Computed values

compound & symmetry & functional & result \\
\hline
Cu$_2$Ag$_3$F$_7$ & #139 & r²SCAN+U & heat of formation -1.49 eV atom⁻¹ \\
Cd(XeF2)(BF4)2 & P21/c & HSE06 & computed bandgap 4.91 eV \\